Simulation summary

crystal	symmetry	case	theory	remark	ΔEf [eV per atom]	measured
RhPtZn2	P4/mmm	-	r2SCAN meta-GGA	-	-0.56	-
RbKHgSb	P63mc	-	WC	doubtful: it includes the strain energy of another functional's geometry	-0.32	-
PtRhIn4	Pmmn	2:2 superlattice	DFT (PBEsol)	-	-0.39	-
Al3As2P	P3m1	-	DFT-LDA	-	-0.51	-
La2Pt4InSn3	P-4m2	-	r2SCAN meta-GGA	-	-0.97	-
C13H11Br2NO3S2	P-1	-	r2SCAN+rVV10	-	-0.18	-
MnP-type PdSi	Pnma	-	rMS-RPBEl	-	-0.56	formation enthalpy = -57.8 kJ/mol
YSi2	P6/mmm	-	r2SCAN+D3(BJ)+SOC	-	-0.60	-
Sc4FeCo	P4/mmm	-	optPBE-vdW	-	-0.23	-
Y2AgAu	Fm-3m	-	DFT-LDA	-	-0.66	-
Co2Sb2O5	C2/c	-	r2SCAN+U+rVV10	-	-1.30	-
LiCaPuCl6	P-31c	-	r2SCAN+rVV10	-	-2.48	-
Ti3CO3	C2/m	-	r2SCAN+rVV10	-	-2.59	-
W4Re3MoSn4	Amm2	-	SevenNet-l3i5 (machine-learned potential)	-	0.15	-
MgCdZn2Te4	I-4	-	r2SCAN meta-GGA	-	-0.68	-
Ag2Au5Al3	C2/c	-	r2SCAN meta-GGA	-	-0.25	-